First-principles data

1. hexagonal Al₃BeSc₃Ge₂ [P6̄2m, hexagonal]: r2SCAN enthalpy of formation -0.61 eV atom⁻¹
2. RbTl2VO4 [Imm2]: r2SCAN+rVV10 bulk modulus B 29 GPa
3. orthorhombic AgRbF₂ [Pmmn, orthorhombic]: r2SCAN net magnetization 0.00 μB per atom
4. Na4SnS4 [P-421c]: HSE06 calculated energy gap 3.21 eV; vs lab value: Na4SnS4 (tetragonal, second modification): band gap 3.25 eV